With derived from G0W0 from HSE06, we obtain for scheelite SrWO4 in I41/a an E_g(G0W0) − E_g(HSE06) of 1.33 eV.
Calculations on CdBr₂Cl₃ in P1̄, #2 (start: HSE06) with derived from G0W0 from HSE06 yield an E_g(G0W0) − E_g(HSE06) of 1.85 eV.
With derived from G0W0 from HSE06, we obtain for AgAlSeS in Cc, #9 an E_g(G0W0) − E_g(HSE06) of 0.53 eV.